Simulation summary

When Nb2VRh (Ama2) is calculated with r2SCAN, the unit cell volume (16 atoms) is 254.1 Å³.
We ran r2SCAN on TlGeSe3 (Cc) and found that its unit cell volume is 1267 Å³, its number of formula units Z is 8 and its volume per atom is 31.67 Å³.